crystal  symmetry  case  functional  Seebeck coefficient at 300 K and a carrier concentration of 1e+18 cm⁻³ [μV K⁻¹]  Seebeck coefficient at 300 K and a carrier concentration of 1e+19 cm⁻³ [μV K⁻¹]  Seebeck coefficient at 300 K and a carrier concentration of 1e+20 cm⁻³ [μV K⁻¹]
Cu2 Hg1 S3 Se1 Si1  Cm  electrons  HSE06+SOC  -286  -118  -36
Br3 In1 K1  P3̄  electrons  HSE06+SOC  -471  -277  -111